Simulation summary

Q: What does BEEF-vdW give for a neutral Mg vacancy (site 2 of 3) in tetragonal Mg6CrNiO8 in P4/mmm, #123 (32-atom simulation cell, with respect to the elemental phases) (remark: doubtful: it includes the strain energy of another functional's geometry)?
A: The defect formation enthalpy ΔH_f is 2.96 eV.

Task: estimate the DFT (r2SCAN) result for La2Pd5Ga3 in P-4m2.
Answer: second-highest principal plasma energy divided by the highest 1, flat-surface absorptance averaged over the solar spectrum 38 %, T_vis (daylight, 10 nm thick film) 37 %, plasmonic quality factor −ε_1/ε_2 at 633 nm 0.43, power reflection coefficient at 633 nm 55 % and difference in reflectivity between polarization directions at a wavelength of 633 nm 5 points

Task: estimate the DFT (r2SCAN) result for orthorhombic Ba3Sr3Au4 in Amm2, #38.
Answer: elastic constant C44 10.1 GPa, elastic constant C55 15.6 GPa and elastic constant C66 14.4 GPa

Q: What does GW (G0W0@r2SCAN) give for tetragonal AuGaSe2 in P4_2/m, #84?
A: The theoretical electronic band gap is 3.35 eV.